Formula & Symmetry & System & Functional & Remark & Result \\
\hline
Y$_{2}$C$_{2}$S & #15 & - & DFT (r2SCAN) & - & elastic constant (C46) -10.0 GPa \\
SrCu9Ga4 & I4/mcm & - & DFT (r2SCAN) & - & states at the Fermi level 0.42 per eV per atom \\
CrAu$_{3}$ & #221 & - & DFT (r2SCAN) & - & volume 17.1 Å³/atom \\
ordered Sr$_{0.5}$Ca$_{0.5}$ & #129 & - & DFT (r2SCAN) & - & interband ε2 (3 eV) 2.1; interband ε2 (5 eV) 2.1 \\
SnGeS2 & Pmn21 & - & r2SCAN+rVV10 & - & energy above hull 24 meV/atom; cohesive energy 3.81 eV/atom; density 4.67 g/cm³; formation energy with spin-orbit coupling -0.385 eV/atom \\
SrCaZnS$_{3}$ & #15 & - & hybrid DFT (HSE06) & - & calculated smallest direct gap 3.189 eV \\
MnRuNiGa & #216 & - & HISS & - & volume 13.0 Å³/atom \\
Al$_{5}$As$_{3}$S$_{3}$ & #25 & - & DFT (r2SCAN) & - & elastic constant (C11) 124 GPa; elastic constant (C12) 12.6 GPa; elastic constant (C13) 35.1 GPa; elastic constant (C22) 111 GPa; elastic constant (C23) 32.9 GPa; elastic constant (C33) 75.8 GPa \\
Nb2Ta2CN2 & Imm2 & - & SevenNet-0 (machine-learned potential) & - & formation energy -0.82 eV/atom \\
SrAl$_{2}$(PO$_{4}$)$_{2}$F$_{2}$ & #19 & - & DFT (r2SCAN) & - & elastic constant (C44) 41.1 GPa; elastic constant (C55) 81.1 GPa; elastic constant (C66) 90.6 GPa \\
Zn$_{2}$BeWN$_{4}$ & #31 & - & hybrid DFT (HSE06) & - & calculated least direct gap 4.01 eV; calculated band gap with spin-orbit coupling 3.89 eV; calculated least direct gap with spin-orbit coupling 3.96 eV \\
Y$_{2}$O$_{2}$Te & #139 & vacant O site (Va$_{O}$) & r2SCAN with HSE06 band edges & further charges may be stable & transition level above valence band (+2/+1) 0.52 eV; transition level below conduction band (+2/+1) 1.13 eV; transition level above valence band (+1/0) 1.40 eV; transition level below conduction band (+1/0) 0.26 eV \\
Y$_{3}$SnS$_{2}$ & #71 & - & DFT (r2SCAN) & - & mean interband ε2 from 800 to 2500 nm 8.5 \\
AgFe$_{2}$V$_{3}$O$_{12}$ & #2 & - & r2SCAN+U & - & shear modulus 32 GPa; Young's modulus 85 GPa \\
MgSnTeO$_{6}$ & #150 & - & hybrid DFT (HSE06) & - & calculated least direct gap 4.17 eV; calculated band gap with spin-orbit coupling 4.07 eV; calculated least direct gap with spin-orbit coupling 4.17 eV \\
VMo$_{5}$ & #65 & - & DFT (r2SCAN) & - & formation energy -0.08 eV/atom \\